{"compound": "Ga2Cu2SeS3", "space_group": "C2, #5", "method": "r2SCAN", "energy above the hull (EAH) [meV atom⁻¹]": 5, "crystal binding energy relative to isolated atoms [eV/atom]": 3.78, "volumetric mass density [g/cc]": 4.74}
{"compound": "tetragonal YOF", "space_group": "P4/nmm", "system": "S on F's site", "method": "r2SCAN with HSE06 band edges", "ZPL energy for electron capture by the 0 charge state [eV]": 4.90, "E_rel (e⁻ capture at q = 0) [eV]": 1.24, "⟨ħω⟩ (e⁻ capture, initial q = 0) [meV]": 51, "lower bound on the Huang–Rhys factor S for electron capture in charge state 0": 24.3, "classical activation energy for non-radiative electron capture by a centre of charge 0 [eV]": 2.72, "emission maximum assuming radiative electron capture by a center of charge 0 [eV]": 3.67}
{"compound": "TlFe3(SO4)2(OH)6", "space_group": "R-3m", "method": "r2SCAN+U and HSE06", "largest ω_LO among the polar modes [cm⁻¹]": 3635}
{"compound": "InGa5I6", "space_group": "C2/m", "method": "r2SCAN+rVV10", "energy above the hull (EAH) [meV atom⁻¹]": 113, "crystal binding energy relative to isolated atoms [eV/atom]": 2.51, "volumetric mass density [g/cc]": 4.80, "ΔH_f (incl. SOC) [eV/atom]": -0.287}
{"compound": "TiAgNS", "space_group": "Pmn21, #31", "method": "r2SCAN", "average volume per atom [Å³/atom]": 15.1}
{"compound": "VNbF6", "space_group": "P-1, #2", "method": "r2SCAN+U", "net spin moment [μ_B/atom]": 0.50}
{"compound": "InRbS2", "space_group": "I4/mcm, #140", "method": "r2SCAN+rVV10", "hole effective mass in the ab plane [mₑ]": 1.2, "c-axis hole mass m_h,c [mₑ]": 1.5}
{"compound": "CuTmS2", "space_group": "Pnma, #62", "method": "r2SCAN", "compression modulus [GPa]": 81}
{"compound": "Ni2Sn2Sb", "space_group": "P21/m", "method": "r2SCAN", "average Ni Bader charge [e]": -0.34, "average Sn Bader charge [e]": 0.34, "average Sb Bader charge [e]": 0.00}
{"compound": "Ca3AsBr3", "space_group": "Pm-3m, #221", "method": "HSE06", "calculated energy gap [eV]": 2.53}
{"compound": "CuAgBr6", "space_group": "P-1, #2", "method": "r2SCAN+rVV10", "formation energy from the elements [eV/atom]": -0.21}
{"compound": "Np2AcK3S6", "space_group": "C2/m, #12", "method": "r2SCAN+rVV10", "closest Np–S contact distance [Å]": 2.84, "closest Ac–S contact distance [Å]": 2.97, "closest K–S contact distance [Å]": 3.15}
{"compound": "NiHgNa2F7", "space_group": "Imma, #74", "method": "r2SCAN+U", "hole eff. mass (a direction) [mₑ]": 1.0, "c-axis hole mass m_h,c [mₑ]": 22, "hole effective mass along [010] [mₑ]": 26}
{"compound": "RbHoO2(0001) grown on hexagonal Si3N4(11-20)", "method": "r2SCAN+rVV10 with HSE06 band edges", "remark": "4f levels left out", "hole barrier from RbHoO2 into Si3N4 [eV]": 1.88, "electron barrier from Si3N4 into RbHoO2 [eV]": 1.16}
{"compound": "Zn2IrSr2", "space_group": "C2/m, #12", "method": "r2SCAN", "real permittivity ε′ at 633 nm": -0.85, "imaginary part of the dielectric constant at a wavelength of 633 nm": 13}
{"compound": "In6GaPAs6", "space_group": "R3m", "method": "PET-OMAD-S (machine-learned potential)", "frequency of the lowest Γ-point optical mode (negative values denote imaginary frequencies) [cm⁻¹]": 24.40}